## rhombohedral Ca2NiPdO6 (R-3, No. 148), R-3 configuration, 100% heteroatomic pairs
HSE06 results
computed band gap: 2.70 eV